Computed values

Formula & Space group & Functional & Result \\
\hline
La3B2N4 & No. 71 & r²SCAN & rms displacement at 298 K (La, a) 0.067 Å; rms displacement at 298 K (La, b) 0.065 Å; rms displacement at 298 K (La, c) 0.064 Å; rms displacement at 298 K (B, a) 0.076 Å; rms displacement at 298 K (B, b) 0.064 Å; rms displacement at 298 K (B, c) 0.066 Å \\
CrTiMoO6 & No. 102 & r2SCAN+U & rms displacement at 298 K (O, c) 0.065 Å; rms displacement at 298 K (O, perpendicular to c) 0.071 Å \\